Simulation summary

Zr2Ti2CN in Cmmm was studied in r²SCAN, where its volume of the unit cell (Z = 2) equals 175.0 Å³.